Computed values

## LaMg₂TaN₄ in Pmn2₁, no. 31
r²SCAN results
phonon free energy at 50 K: 68 meV per atom
phonon free energy at 100 K: 66 meV per atom
phonon free energy at 200 K: 57 meV per atom
phonon free energy at 298 K: 40 meV per atom
phonon free energy at 600 K: -46 meV per atom
phonon free energy at 1000 K: -216 meV per atom

## GdInO₃ in P6₃cm, no. 185
r²SCAN results
phonon free energy at 50 K: 57 meV per atom
phonon free energy at 100 K: 55 meV per atom
phonon free energy at 200 K: 44 meV per atom
phonon free energy at 298 K: 25 meV per atom
phonon free energy at 600 K: -72 meV per atom
phonon free energy at 1000 K: -256 meV per atom

## ErRu₂Ge₂ in I4/mmm, no. 139
r²SCAN results
phonon free energy at 50 K: 32 meV per atom
phonon free energy at 100 K: 28 meV per atom
phonon free energy at 200 K: 8 meV per atom
phonon free energy at 298 K: -22 meV per atom
phonon free energy at 600 K: -156 meV per atom
phonon free energy at 1000 K: -394 meV per atom

## Mn(SeO4)2 in C2/m
r2SCAN+rVV10 results
phonon free energy at 50 K: 77 meV per atom
phonon free energy at 100 K: 75 meV per atom
phonon free energy at 200 K: 64 meV per atom
phonon free energy at 298 K: 47 meV per atom
phonon free energy at 600 K: -38 meV per atom
phonon free energy at 1000 K: -205 meV per atom

## Ca2Nb2O7 in P-1
r²SCAN results
phonon free energy at 50 K: 66 meV per atom
phonon free energy at 100 K: 64 meV per atom
phonon free energy at 200 K: 54 meV per atom
phonon free energy at 298 K: 36 meV per atom
phonon free energy at 600 K: -56 meV per atom
phonon free energy at 1000 K: -232 meV per atom

## Ta₂O₅ in C2/m, no. 12
r²SCAN results
phonon free energy at 50 K: 68 meV per atom
phonon free energy at 100 K: 67 meV per atom
phonon free energy at 200 K: 57 meV per atom
phonon free energy at 298 K: 40 meV per atom
phonon free energy at 600 K: -49 meV per atom
phonon free energy at 1000 K: -221 meV per atom

## Co2GeO3 in P-1
r2SCAN+U results
phonon free energy at 50 K: 56 meV per atom
phonon free energy at 100 K: 55 meV per atom
phonon free energy at 200 K: 43 meV per atom
phonon free energy at 298 K: 24 meV per atom
phonon free energy at 600 K: -73 meV per atom
phonon free energy at 1000 K: -258 meV per atom

## TaNbO₅ in Cc, no. 9
r²SCAN results
phonon free energy at 50 K: 69 meV per atom
phonon free energy at 100 K: 68 meV per atom
phonon free energy at 200 K: 58 meV per atom
phonon free energy at 298 K: 41 meV per atom
phonon free energy at 600 K: -47 meV per atom
phonon free energy at 1000 K: -218 meV per atom

## Cs₃Tl₂Cl₉ in R-3c, no. 167
r2SCAN+rVV10 results
phonon free energy at 50 K: 20 meV per atom
phonon free energy at 100 K: 12 meV per atom
phonon free energy at 200 K: -18 meV per atom
phonon free energy at 298 K: -59 meV per atom
phonon free energy at 600 K: -230 meV per atom
phonon free energy at 1000 K: -516 meV per atom

## SrGeOS₂ in P2₁2₁2₁, no. 19
r²SCAN results
phonon free energy at 50 K: 47 meV per atom
phonon free energy at 100 K: 44 meV per atom
phonon free energy at 200 K: 27 meV per atom
phonon free energy at 298 K: 1 meV per atom
phonon free energy at 600 K: -117 meV per atom
phonon free energy at 1000 K: -331 meV per atom

## Na₆Pb₃P₄S₁₆ in R3m, no. 160
r²SCAN results
phonon free energy at 50 K: 39 meV per atom
phonon free energy at 100 K: 34 meV per atom
phonon free energy at 200 K: 15 meV per atom
phonon free energy at 298 K: -15 meV per atom
phonon free energy at 600 K: -146 meV per atom
phonon free energy at 1000 K: -379 meV per atom

## C15 CaPd₂
r²SCAN results
phonon free energy at 50 K: 25 meV per atom
phonon free energy at 100 K: 20 meV per atom
phonon free energy at 200 K: -3 meV per atom
phonon free energy at 298 K: -37 meV per atom
phonon free energy at 600 K: -184 meV per atom
phonon free energy at 1000 K: -440 meV per atom

## Sr₂TiO₄ in P2₁/c, no. 14
r²SCAN results
phonon free energy at 50 K: 58 meV per atom
phonon free energy at 100 K: 55 meV per atom
phonon free energy at 200 K: 43 meV per atom
phonon free energy at 298 K: 22 meV per atom
phonon free energy at 600 K: -79 meV per atom
phonon free energy at 1000 K: -270 meV per atom

## CrVMo₂O₆ in R3, no. 146
r2SCAN+U results
phonon free energy at 50 K: 70 meV per atom
phonon free energy at 100 K: 69 meV per atom
phonon free energy at 200 K: 63 meV per atom
phonon free energy at 298 K: 50 meV per atom
phonon free energy at 600 K: -27 meV per atom
phonon free energy at 1000 K: -183 meV per atom

## Zr5Sn3Se in P63/mcm
r²SCAN results
phonon free energy at 50 K: 28 meV per atom
phonon free energy at 100 K: 24 meV per atom
phonon free energy at 200 K: 4 meV per atom
phonon free energy at 298 K: -27 meV per atom
phonon free energy at 600 K: -166 meV per atom
phonon free energy at 1000 K: -411 meV per atom

## KLi₆BiO₆ in R-3m, no. 166
r²SCAN results
phonon free energy at 50 K: 71 meV per atom
phonon free energy at 100 K: 70 meV per atom
phonon free energy at 200 K: 63 meV per atom
phonon free energy at 298 K: 49 meV per atom
phonon free energy at 600 K: -28 meV per atom
phonon free energy at 1000 K: -185 meV per atom